{"formula": "monoclinic SiGe", "sg": "P21/m, no. 11", "xc": "PBEsol", "conventional cell volume (12 atoms) [Å³]": 255.5, "volume per atom [Å³]": 21.30}
{"formula": "Rh", "xc": "PBEsol", "cell volume (4 atoms) [Å³]": 54.00}
{"formula": "BaSr2Zn3O6", "sg": "C2", "xc": "MACE-MPA-0 (machine-learned potential)", "volume of the conventional unit cell [Å³]": 394.5, "number of atoms in the cell": 24}
{"formula": "Mg2Zn4InGa3O12", "sg": "Pm", "xc": "LDA", "volume of the unit cell [Å³]": 248.6, "number of formula units Z": 1}
{"formula": "orthorhombic Dy6Co2In", "sg": "Immm, no. 71", "xc": "PBE", "cell volume [Å³]": 898.9, "number of formula units Z": 4, "volume per atom [Å³]": 24.97}
{"formula": "orthorhombic Ba3Ge4", "sg": "Immm, no. 71", "xc": "PBEsol", "unit cell volume [Å³]": 412.1, "number of atoms in the cell": 14}
{"formula": "rhombohedral InB6Sb7", "sg": "R3, no. 146", "xc": "PBEsol", "conventional cell volume (hexagonal axes) [Å³]": 829.9, "number of atoms in the cell": 42}
{"formula": "Lu2Ni12As7", "sg": "P-6", "xc": "PBE", "cell volume V (Z = 1) [Å³]": 286.2}